Simulation summary

At the r2SCAN level, interstitial Cu in Sc3MoN4 [P2/c] shows a relaxation volume Ω_rel of an interstitial copper atom of 20.7 Å3 and a Cu-induced change in net cell magnetic moment (one atom added) of 0.00 μ_B.